Calculated properties

| crystal | space group | functional | g(E_F) [per eV per atom] |
|---|---|---|---|
| Sc10C3Sb4 | I4/mmm | DFT (r2SCAN) | 0.71 |
| hexagonal DyInPt2 | P6_3/mmc, no. 194 | DFT (r2SCAN) | 0.53 |
| tetragonal AsFLaRu | P4/nmm, no. 129 | DFT (r2SCAN) | 0.61 |
| orthorhombic Ba2Pd2Si | Fdd2, no. 43 | DFT (r2SCAN) | 0.10 |
| tetragonal Co5Sc2Si2Sn | P4/mbm, no. 127 | DFT (r2SCAN) | 0.33 |
| TiPd6Ag | P4/mmm | DFT (r2SCAN) | 0.83 |
| monoclinic As2SiZr | Pm, no. 6 | DFT (r2SCAN) | 0.014 |
| CeScSi-type GdGeTi | - | DFT (r2SCAN) | 0.32 |
| Pd4Pt3Zn2 | C2/m | DFT (r2SCAN) | 0.86 |
| SrAgMnCl6 | P-31c | r²SCAN+U+rVV10 | 0.22 |
| orthorhombic Co2RhW | Cmcm, no. 63 | DFT (r2SCAN) | 0.51 |
| cubic Fe2NbSc | Fm-3m, no. 225 | DFT (r2SCAN) | 0.62 |